| Crystal | Symmetry | Theory | Remark | Bulk over shear modulus | Longitudinal sound speed [km/s] | Transverse sound speed [km/s] | Mean sound speed [km/s] | Debye temperature [K] | Minimum lattice thermal conductivity [W/(m K)] |
|---|---|---|---|---|---|---|---|---|---|
| tetragonal Ti8Sb | I4/mmm | r2SCAN meta-GGA | metallic, and in good metals electrons carry most of the heat | 2.55 | 5.80 | 2.94 | 3.30 | 378 | 0.96 |